Calculated properties

Ca2Pt2Si [C2/c, #15] | r²SCAN | states at Fermi level with spin-orbit coupling 0.42 per eV per atom | cohesive energy with spin-orbit coupling 4.89 eV/atom
CsCuZrTe2S [Cmcm, #63] | r2SCAN+rVV10 | states at Fermi level with spin-orbit coupling 0.02 per eV per atom
La2Rh4AgSn3 [P-4m2] | r²SCAN | states at Fermi level with spin-orbit coupling 0.51 per eV per atom
CaPt2ZnGa [I-4m2] | r²SCAN | states at Fermi level with spin-orbit coupling 0.36 per eV per atom
LuNiSn4 [Cmmm, #65] | r²SCAN | states at Fermi level with spin-orbit coupling 0.37 per eV per atom
YPdPtAg [Pmmm, #47] | r²SCAN | states at Fermi level with spin-orbit coupling 0.17 per eV per atom
YHfRh [C2/m, #12] | r²SCAN | states at Fermi level with spin-orbit coupling 0.64 per eV per atom | cohesive energy with spin-orbit coupling 5.75 eV/atom
IrPd2Zn3 [P4/mmm, #123] | r²SCAN | states at Fermi level with spin-orbit coupling 0.23 per eV per atom